Calculations on CaMgPt (P6̄2m, No. 189) with r²SCAN yield a Drude plasma frequency of 4.24 eV, a Fermi velocity vF (rms) of 6.75 ×10⁵ m/s, a ρλ of 19.5 ×10⁻¹⁶ Ω m², a smallest intraband plasma frequency of 3.96 eV, a plasma frequency along the direction where it is highest of 4.37 eV and a ρλ along the most favorable axis of 18.5 ×10⁻¹⁶ Ω m².
With r²SCAN, we obtain for Y8P3SeS4 (R-3m) a Drude plasma frequency of 4.27 eV, a Fermi velocity vF (rms) of 6.78 ×10⁵ m/s, a ρλ of 19.4 ×10⁻¹⁶ Ω m², a smallest intraband plasma frequency of 4.20 eV, a plasma frequency along the direction where it is highest of 4.39 eV and a ρλ along the most favorable axis of 18.2 ×10⁻¹⁶ Ω m².